Formula & Space group & Functional & Result \\
\hline
trigonal ZrAlN$_{2}$ & P$\bar{3}$m1 & GGA-PBE & unit-cell volume (4 atoms) 42.55 Å³; volume per atom 10.64 Å³ \\
tetragonal AgGa$_{5}$Se$_{8}$ & P$\bar{4}$ & r2SCAN+rVV10 & unit-cell volume (14 atoms) 339.9 Å³ \\
tetragonal KNa$_{2}$MnS$_{4}$ & I$\bar{4}$2m & r2SCAN+rVV10 & volume of the unit cell (Z = 2) 394.9 Å³ \\
VCo2NiSi2 & P21/m & MACE-MPA-0 (machine-learned potential) & volume of the conventional unit cell (Z = 2) 138.0 Å³; volume per atom 11.50 Å³ \\
UMn2 & Imma & r²SCAN & volume of the conventional unit cell (Z = 4) 166.8 Å³; volume per atom 13.90 Å³ \\
monoclinic NbW$_{4}$S$_{5}$Se$_{5}$ & Cm & rVV10 & unit cell volume (Z = 2) 606.1 Å³; volume per atom 20.20 Å³ \\
tetragonal AgCuIn & I4mm & WC & unit cell volume 99.95 Å³; number of formula units Z 2; volume per atom 16.66 Å³ \\
tetragonal LiVPd$_{2}$ & P4/mmm & PET-OMAD-S (machine-learned potential) & cell volume V 53.64 Å³; number of atoms in the cell 4 \\
cubic MgPtSn & F$\bar{4}$3m & r²SCAN & unit cell volume (12 atoms) 249.8 Å³ \\
NiAs-type ZrTe & - & SCAN & volume of the unit cell 94.83 Å³; number of atoms in the cell 4 \\
Janus SnSSe & P3m1 & PET-OMat-S+D3(BJ) (machine-learned potential) & unit cell volume 72.76 Å³; number of formula units Z 1 \\
cubic Ca$_{3}$InPd$_{4}$ & Im$\bar{3}$m & mBEEF & unit cell volume 327.9 Å³; number of formula units Z 2 \\
tetragonal SnC$_{3}$Si$_{12}$ & I$\bar{4}$m2 & r²SCAN & cell volume 538.2 Å³; number of atoms in the cell 32 \\
cubic HgF$_{2}$ & Fm$\bar{3}$m & PBEsol+D3(BJ) & volume of the conventional unit cell (Z = 4) 162.3 Å³ \\
rhombohedral Ba$_{2}$Zn$_{3}$ & R$\bar{3}$m & r²SCAN & volume of the unit cell (hexagonal axes) 501.1 Å³; number of atoms in the cell 15; volume per atom 33.41 Å³ \\
zinc-blende Si$_{0.5}$Sn$_{0.5}$ & - & r²SCAN & unit cell volume 217.6 Å³; number of atoms in the cell 8; volume per atom 27.20 Å³ \\